Computed values

CuSb<sub>2</sub> (copper antimonide) (Pa-3) was studied in PBEsol, where its volume of the unit cell equals 258.7 Å³ and its number of atoms in the cell equals 12.